Ni2In-type MnPtGa
functional: RPBE
cell volume V (Z = 2): 93.60 Å³
volume per atom: 15.60 Å³

CdI2-type VCl2 in P-3m1
functional: LDA
cell volume: 54.87 Å³
number of atoms in the cell: 3

triclinic C5H12CuN2O4 in P-1
functional: r2SCAN+rVV10
unit cell volume: 395.0 Å³
number of formula units Z: 2

orthorhombic ZnNi2ZrO5 in Cmcm
functional: r2SCAN+U
conventional cell volume (Z = 4): 388.1 Å³
volume per atom: 10.78 Å³

cubic Sr3Co4Ge4 in I-43m
functional: r2SCAN
cell volume V: 421.1 Å³
number of atoms in the cell: 22

ThMgAl44Si14 in P4
functional: r2SCAN
volume of the conventional unit cell (Z = 1): 954.0 Å³

B1 InN
functional: GFN1-xTB (tight binding)
cell volume (Z = 4): 114.7 Å³
volume per atom: 14.34 Å³

lanarkite (Pb2O(SO4))
functional: r2SCAN+rVV10
volume of the conventional unit cell (Z = 4): 488.3 Å³

ScBiSe3 in P-1
functional: PBEsol
unit cell volume (Z = 4): 540.0 Å³

tetragonal Co2MnSc6O12 in I41/amd
functional: r2SCAN+U+rVV10
cell volume: 1007 Å³
number of atoms in the cell: 84
volume per atom: 11.99 Å³

C11b NbSi2
functional: LDA
volume of the unit cell (6 atoms): 85.52 Å³
volume per atom: 14.25 Å³

hexagonal Mo2P3 in P-6m2
functional: r2SCAN
conventional cell volume: 77.90 Å³
number of formula units Z: 1
volume per atom: 15.58 Å³